| compound | symmetry | theory | remark | bulk modulus divided by modulus of rigidity | longitudinal wave velocity [km s⁻¹] | speed of sound (transverse waves) [km s⁻¹] | average acoustic velocity [km s⁻¹] | T$_{D}$ [K] | minimum lattice thermal conductivity κ$_{min}$ [W/mK] |
|---|---|---|---|---|---|---|---|---|---|
| Y7FeI12 | R-3 | r2SCAN+rVV10 | - | 1.52 | 2.85 | 1.69 | 1.87 | 168 | 0.32 |
| ScTaPd6 | P4/mmm | DFT (r2SCAN) | metallic, and in good metals electrons carry most of the heat | 2.11 | 5.17 | 2.79 | 3.11 | 372 | 0.97 |